ordered Sr2.5Ca0.5Ag (Immm)
functional: r2SCAN meta-GGA
interband ε2 at 3 eV: 2.2
interband ε2 at 5 eV: 1.6

CuMo4Nb5 (P4/mmm)
functional: r2SCAN meta-GGA
CIELAB lightness: 81
CIELAB a* (+ red, − green): 2
CIELAB b* (+ yellow, − blue): 2
chroma (C*ab): 3

Ga2PdPt3Y2 (P3m1)
functional: DFT (PBEsol)
lowest zone-centre optic mode frequency (negative when imaginary): 63.33 cm^-1
phonon-limited basal-plane resistivity at 300 K: 17.65 μΩ-cm
ρph(300 K) along c: 32.78 μΩ-cm
electron-phonon coupling strength λ: 0.379
mean free path le of conduction electrons at 300 K: 7.239 nm

MnNa3Pu3S8 (R-3m)
functional: r2SCAN meta-GGA
Mn spin moment magnitude (with SOC): 4.00 μB
Pu spin moment magnitude (with SOC): 4.29 μB
total spin mag. moment incl. SO coupling: 17.55 μB per formula unit

BCr5Si3(0001) surface (P6_3/mcm), CrB (out of Cr2B) termination above Cr3Si3
functional: r2SCAN meta-GGA
work function Φ: 3.8 eV

NaSbSr2Te(001) surface (P4/nmm)
functional: r²SCAN+rVV10
valence band maximum below the vacuum level: 3.9 eV

Na2SrSnS4 (I-42m)
functional: TASK
electron effective mass m*: 0.95 m_e

BiCdSe2Br (C2/m)
functional: r²SCAN+rVV10
formation energy per atom: -0.7 eV atom⁻¹

Ca5MnO6 (C2/m)
functional: HSE06 hybrid DFT
calculated Eg^dir: 4.44 eV

Sr2LaAg3 (Cmmm)
functional: r2SCAN meta-GGA
interband ε2 at 3 eV: 6.2
interband ε2 at 5 eV: 4.5

F4Na2O2W (Pbcn)
functional: r2SCAN meta-GGA
hole effective mass along the a axis: 9.2 m_e
mh* (∥ c): 22 m_e

La2Mg3Ni2Al (Cm)
functional: r2SCAN meta-GGA
Fermi-level DOS projected onto La 5d orbitals (per eV per La atom): 0.69
Fermi-level DOS projected onto La 4f orbitals (per eV per La atom): 0.070
Fermi-level DOS projected onto Ni 3d orbitals (per eV per Ni atom): 0.29
Fermi-level DOS projected onto Al 3p orbitals (per eV per Al atom): 0.43